First-principles data

| formula | symmetry | theory | remark | result | experiment |
|---|---|---|---|---|---|
| amorphous iron-zirconium-gallium-phosphorus alloy (65 at.% Fe, 8 at.% Zr, 6 at.% Ga and 21 at.% P) | - | r2SCAN | a learned potential made the glass | dens. 6.99 g/cm^3 | - |
| Ba2Rh | P-3m1 | r2SCAN | - | mass per unit volume 4.765 g/cm^3; mean nearest-neighbour (NN) spacing 3.055 Å; lattice constant a 4.504 Å; lattice parameter c 7.491 Å; ⟨d⟩ from the Rh site to its 6 NNs 3.055 Å | - |
| 1T-lithium titanium disulfide | - | PBEsol | - | mass per unit volume 3.239 g/cm^3; mean nearest-neighbour (NN) spacing 2.464 Å; lattice constant a 3.383 Å; lattice parameter c 6.154 Å; ⟨d⟩ from the Ti site to its 6 NNs 2.442 Å | a = 3.455, c = 6.195 Å |
| a-Si-Na-Zr-O (cation ratio Si:Na:Zr = 54:30:16) | - | r2SCAN+rVV10 | a learned potential made the glass | dens. 2.85 g/cm^3 | - |
| InAsSe3 | Pmn21 | r2SCAN+rVV10 | - | mass per unit volume 5.21 g/cm^3; energy above the convex hull of competing phases 85 meV atom⁻¹; cohesive energy 3.08 eV atom⁻¹ | - |
| tetragonal VZrCN | I4₁md | r2SCAN | - | mass per unit volume 6.458 g/cm^3; mean nearest-neighbour (NN) spacing 2.123 Å; lattice constant a 4.434 Å; lattice parameter c 8.799 Å; ⟨d⟩ from the Zr site to its 6 NNs 2.232 Å | - |
| MnTe2O5 | P42/nbc | r2SCAN+U | - | mass per unit volume 5.14 g/cm^3; energy above the convex hull of competing phases 3 meV atom⁻¹ | - |
| amorphous germanium-tellurium-selenium (47 at.% Ge, 27 at.% Te and 26 at.% Se) | - | r2SCAN+rVV10 | a learned potential made the glass | dens. 5.12 g/cm^3 | - |